HSE06 predicts that V on Pb's site in alpha-PbO [P4/nmm] has a luminescence band width at room temperature for capture of an electron by the defect with charge +2 of 0.59 eV.